Computed values

According to r2SCAN+rVV10, SbBO3 in P21/c, monoclinic (evaluated at temperature T = 300 K) has a force from third-order IFCs as % of that from second-order IFCs at classical thermal displacements of 14, a four-phonon share of heat-carrying phonon scattering in per cent of 21 and a coherence contribution to lattice thermal conductivity in percent of 18.
According to HSE06, Sn3Sr4O10 in I4/mmm, tetragonal (ε_biax = +2.4% in the (100) plane, all other strains zero) has a calculated band gap Eg of 3.00 eV.
According to HSE06, a C dopant on an O site (CO) in La5O2NS4 in C2/m, monoclinic (crystallographic site 4i, (x, y, z) = (0.5, 0, 0.09)) has an E(2−/−) - E_VBM of 1.62 eV and an E_CBM - E(2−/−) of 0.65 eV.
At the r2SCAN level, GaScCaS4 in Imma, orthorhombic shows a magnitude of CQ(Sc) of 11.8 MHz, a highest NQR transition frequency for Sc of 2.41 MHz, a Vzz(Ga) of 2.16 ×10²¹ V/m², an asymmetry parameter η of the Ga EFG tensor of 0.80, a magnitude of CQ(Ga) of 8.92 MHz and a highest NQR transition frequency for Ga of 4.91 MHz.
At the r2SCAN level, the (001) face of Mo2W2V7 in C2/m, monoclinic (film thickness 11.4 Å) shows an average nearest-neighbor distance ⟨dNN⟩ of 2.491 Å, a slab thickness d between the centres of the outermost atoms of 10.25 Å and a shortest interatomic distance of 2.298 Å.
According to r2SCAN, Pt2La2O5 in P42/m, tetragonal (evaluated at temperature T = 300 K) has a phonon thermal conductivity along the a axis of 7.0 W/mK, a b-axis lattice thermal conductivity of 7.0 W/mK and a κL,c of 12 W/mK.
At the r2SCAN+rVV10 level, a film of tetragonal SrGa4(101) on rhombohedral GeSb2Te4(0001) (remark: this method failed a lab check: work of separation) shows a work of separation of 0.88 J/m2.
At the r2SCAN+rVV10 level, a film of tetragonal BiOCl(001) on tetragonal AuBr(001) shows a work of separation of 0.181 J/m2, a shortest distance across the interface of 3.38 Å and an interface dipole potential of 0.00242 eV.
At the r2SCAN level, PtCo2Si2 in P4/mbm, tetragonal shows a Fermi-level DOS including spin-orbit effects of 0.43 per eV per atom and an atomization energy per atom with SOC of 5.12 eV/atom.
At the CAM-B3LYP level, bismuth tungstate in Aea2, orthorhombic (-0.75% axial strain in the [010] direction) shows a calculated Eg^dir of 6.235 eV.
At the r2SCAN level, Zn8Ag6Mg in R-3, rhombohedral shows an average Bader volume of Mg of 6.9 Å3, an average Bader volume of Ag of 19.8 Å3 and an average Bader volume of Zn of 15.4 Å3.
At the r2SCAN level, ordered In0.2Ga0.4Al0.4 in C2/m, monoclinic shows an ε2^inter(0.5 eV) of 61, an ε2^inter(0.75 eV) of 63, an ε2^inter(1 eV) of 69, an ε2^inter(1.25 eV) of 64, an ε2^inter(1.5 eV) of 60 and an ε2^inter(2 eV) of 49.
At the r2SCAN level, Ca2Rh5ZnB2 in P4/mbm shows a Vzz(Ca) of 5.26 ×10²¹ V/m², an asymmetry parameter η of the Ca EFG tensor of 0.40, a magnitude of CQ(Ca) of 5.19 MHz, a highest NQR transition frequency for Ca of 1.09 MHz, a Vzz(Zn) of 0.88 ×10²¹ V/m² and an asymmetry parameter η of the Zn EFG tensor of 0.00.
At the r2SCAN level, RuMnV4 in Cmmm, orthorhombic (remark: metallic, and in good metals electrons carry most of the heat) shows a Pugh's ratio B/G of 1.52, a longitudinal sound velocity of 6.17 km/s, a shear-wave speed cs of 3.65 km/s, a vm of 4.04 km/s, a characteristic Debye temperature Θ of 512 K and a κ_min of 1.4 W/mK.
At the a learned potential level, amorphous Si85Al8Ti7 oxide shows a ρ of 2.222 g/cc, an atom density of 65.194 atoms/nm³ and a ⟨CN_cation⟩ of 4.013.
At the r2SCAN level, Zr16Li31N31 in P3m1, trigonal shows a V/N of 10.4 Å³/atom.
According to r2SCAN, uranium tetraaluminide in Imma, orthorhombic has a K0 of 87 GPa.
At the r2SCAN level, BaNi9As5 in P63/mmc shows a K0 of 146 GPa.
According to r2SCAN, Ag2Nb4O11 in R-3c has an Ag 4d PDOS per atom integrated over occupied states of 9.9, a barycentre of the filled part of the Ag 4d band referenced to the valence band edge Ev of -1.13 eV, a Nb 4d PDOS per atom integrated over occupied states of 2.5, a barycentre of the filled part of the Nb 4d band referenced to the valence band edge Ev of -4.35 eV, an O 2p PDOS per atom integrated over occupied states of 4.9 and a barycentre of the filled part of the O 2p band referenced to the valence band edge Ev of -2.94 eV.
At the r2SCAN level, ZnNi3Ti2 in P-3m1, trigonal shows a (ρλ)_max (worst transport axis) of 16.9 ×10⁻¹⁶ Ω m².
According to HSE06 with spin–orbit coupling, electrons in the conduction band of S4I2O15 in P1, triclinic has an absolute Seebeck coefficient S(T = 600 K) at doping level N = 1e+18 cm⁻³ of -719 uV/K, an absolute Seebeck coefficient S(T = 600 K) at doping level N = 1e+19 cm⁻³ of -521 uV/K, an absolute Seebeck coefficient S(T = 600 K) at doping level N = 1e+20 cm⁻³ of -321 uV/K and an absolute Seebeck coefficient S(T = 600 K) at doping level N = 1e+21 cm⁻³ of -109 uV/K.
According to r2SCAN, Hf5Sc3P8 in R-3m, rhombohedral has a CIELAB lightness L* of 64, a redness (a*) of -1, a b* value of -4 and a CIELAB chroma C* of 4.
According to r2SCAN+rVV10, C13H16AgClN2 in P-1, triclinic has a conduction-band effective mass of 8.60 mₑ.
At the r2SCAN level, the (11-2) face of α-calcium pentafluoroaluminate in C2/c, monoclinic (F-terminated, with F and F beneath) shows an offset of occupied surface levels above the VB edge of 0.54 eV, an E_CBM − ESS (lowest unoccupied surface state) of 0.24 eV and a half the trace of the surface stress tensor (tensile positive) of 1.0 N/m.
According to r2SCAN, In4CuRhEu2 in Amm2, orthorhombic has a site-resolved magnetic moment (Rh) of -0.11 μ_B.
At the r2SCAN+rVV10 level, Sn2Na3GeP3 in P31m, trigonal shows a K0 of 38 GPa.
According to r2SCAN+rVV10, Aem2 Bi2TeO5(100) on P-4m2 Ga2AsP(001) [zincblende (100)] has a work of separation of 0.688 J/m2, a shortest distance across the interface of 1.94 Å and an interface dipole potential of -1.21 eV.
At the r2SCAN+rVV10 level, TaInCl6 in R-3m, rhombohedral shows a Vzz(In) of -1.19 ×10²¹ V/m², an asymmetry parameter η of the In EFG tensor of 0.01, a magnitude of CQ(In) of 22.2 MHz, a highest NQR transition frequency for In of 3.70 MHz, a Vzz(Ta) of -1.09 ×10²¹ V/m² and an asymmetry parameter η of the Ta EFG tensor of 0.01.
At the r2SCAN level, Sr5B4TeO14 in P4/mnc, tetragonal shows a minimum boron–oxygen bond distance d_min of 1.35 Å, a minimum tellurium–oxygen bond distance d_min of 1.88 Å and a minimum strontium–oxygen bond distance d_min of 2.47 Å.
According to r2SCAN, ZnIrNiBa in R3m, rhombohedral has a CIELAB lightness L* of 74, a redness (a*) of 3, a b* value of -1 and a CIELAB chroma C* of 3.
At the r2SCAN level, Al2Ta in I41/amd, tetragonal shows a modulus of rigidity of 90 GPa and a Young's modulus of elasticity of 225 GPa.
According to r2SCAN+D3(BJ)-ATM, ScLu3Se3O4 in Amm2, orthorhombic (remark: doubtful: the k-mesh, or the interpolation on it, may be too coarse) has a calculated Eg^dir of 0.999 eV.